DFT results

## Ag2 Ca3 Mg7 in R-3m
r²SCAN results
V/N: 25.7 Å^3/atom

## Co2 K1 P2 in I4/mmm
GGA-PBEsol results
DOS within ~0.2 eV of EF: 0.461 states/eV per atom

## Al1 Ge3 Pt4 Sr2 in P-4m2
r²SCAN results
bulk elastic modulus: 110 GPa

## C1 Mn3 Si1 in Cmcm
r²SCAN results
magnetic moment at the Si site: -0.15 Bohr magnetons
magnetic moment at the C site: -0.25 Bohr magnetons

## Ag2 K1 S3 Sb1 in P-1
vdW-DF2 results
ΔEf: -0.56 eV per atom

## Ca2 Cu1 P3 Zn2 in P63/mmc, substitutional C on the P site (C_P), site 4f at 1/3 2/3 0.07, in the growth that favours it most
r2SCAN with HSE06 band edges results
defect formation energy at the valence band maximum (q = 0): 2.02 eV
defect formation energy at the valence band maximum (q = -1): 2.04 eV

## (Ba0.625Sr0.375)2SiO4 in Pnma, configurationally random alloy
HSE results
remark: The cell didn't keep the structure that is given, since the atoms of one kind of site moved 0.26 Å together, so its values are those of a distorted form
calculated band gap: 6.29 eV

## C15 CaIr2
r²SCAN results
magnetic moment: 0.15 Bohr magnetons per atom

## Ti2Ta in P6/mmm
r²SCAN results
perceptual lightness L*: 81
CIELAB red-green coordinate a*: 1
yellowness (b*): 4
chroma in the CIE L*a*b* colour space: 4

## Cd2 O6 Pu1 Zn1 in R3
r²SCAN results
electron DOS effective mass: 30 m0
conduction band effective density of states Nc at 300 K: 4.2e+21 per cm³
energy of the next same-spin conduction band above the lowest conduction band: 0.00 eV
effective mass of holes: 4.6 m0
mdh*: 8.6 m0
NV (300 K): 6.3e+20 per cm³

## Hf3NiZn2Al3 in P-62m
r²SCAN results
elastic stiffness C11: 244 GPa
elastic stiffness C12: 71.9 GPa
elastic stiffness C13: 99.6 GPa
elastic stiffness C33: 212 GPa
elastic stiffness C44: 131 GPa

## ZnMoF5 in P21/c
r2SCAN+U shifted to the HSE06 gap results
refractive index at 31° from [001] at a wavelength of 589 nm: 1.58
refractive index at 589 nm for light polarized at 12° to a: 1.59
RI at 589 nm (along b): 1.60

## Mo3 Pd1 Ti4 in Pmmm
r²SCAN results
average Ti Bader charge: 1.16 e
average Mo Bader charge: -1.05 e
average Pd Bader charge: -1.49 e

## Li1 Mn1 Sb1 in P4/nmm, at 300 K
r²SCAN results
lattice thermal conductivity: 6.9 W/m-K
phonon thermal conductivity of the isotopically pure crystal: 7.0 W/m-K
lattice thermal conductivity at a grain size of 100 nm: 3.9 W/m-K
lattice thermal diffusivity (D_lat): 4.1 mm²/s
constant-volume heat capacity: 1.71 MJ/(m³ K)
anharmonic phonon line width in % of frequency (heat-capacity-weighted average): 1.3

## Br3 Cs4 N2 in C2/c
r2SCAN+rVV10 results
formation energy relative to the convex hull: 70 meV atom⁻¹
cohesive energy (E_coh): 3.31 eV per atom
D_calc: 3.63 g/cm3

## Ca1 Ga3 Li1 Ru1 in R3m
PET-OMAD-S (machine-learned potential) results
ΔEf: -0.39 eV per atom

## Fr2 Ge1 P2 in Ibam
r2SCAN+rVV10 results
electron effective mass me* along the c direction: 0.43 m0
effective electron mass in the a direction: 0.91 m0
me*[010]: 1.3 m0

## C2/m TaAs2(20-1) on P21/c Pb2O3(10-1)
r2SCAN+rVV10 results
smallest cross-interface atomic separation: 1.73 angstrom
dipole-induced potential shift at the interface: -0.02 eV

## F6 Ir1 Sr1 in C2/m
r²SCAN results
V/N: 13.3 Å^3/atom

## O4 Se1 Si1 Y2 in Pbcm
r²SCAN results
main component Vzz of the EFG tensor at Si: 2.27 ×10²¹ V/m²
η of the EFG at Si: 0.14
main component Vzz of the EFG tensor at Se: 4.57 ×10²¹ V/m²
η of the EFG at Se: 0.87

## CoAl12 in Im-3
r²SCAN results
NN Co–Al separation: 2.66 angstrom

## ZB GaAs, pair made of substitutional Mg on the Ga site and a vacant Ga site (Mg_Ga–Va_Ga)
r²SCAN results
remark: Mg_Ga–v_Ga(0) can rearrange into a lower defect; the host may rearrange around Mg_Ga–v_Ga(0); Mg_Ga–v_Ga can rearrange into a lower defect
metastable acceptor ionization energy (0/−1): 0.21 eV

## PbBiVO5 in P-1
r²SCAN results
elastic stiffness C45: 15.3 GPa
elastic stiffness C46: 3.0 GPa
elastic stiffness C56: 5.2 GPa

## Al1 Ir1 O4 in I41md, -2% uniaxial strain along [110]
optB88-vdW results
DOS within ~0.4 eV of EF: 0.320 states/eV per atom